Calculated properties

| Compound | Symmetry | Theory | Remark | Result |
|---|---|---|---|---|
| NbP2 | C2/m | DFT-r2SCAN | - | net magnetic moment 0.00 μB/formula unit |
| NaCdBi | Pnma | DFT-r2SCAN | - | net magnetic moment 0.00 μB/formula unit |
| Gd2FeNi | P63/mmc | DFT-r2SCAN | - | magnetic moment 13.38 μB/formula unit |
| AgCuZnSnTe4 | I-4 | DFT-r2SCAN | - | net magnetic moment 0.00 μB per formula unit |
| Ce2Tc | Pnma | DFT-r2SCAN | the magnetic order is undecided | magnetic moment 1.04 μB/formula unit |
| TiTe | Fm-3m | WC | not the ground state | total magnetic moment per formula unit 1.19 μB |
| Cr3VO6 | R-3 | r2SCAN+U+rVV10 | - | magnetic moment 0.00 μB/formula unit |
| CoPt | Pm-3m | DFT-PBE | another spin order may be lower | magnetic moment 2.33 μB/formula unit |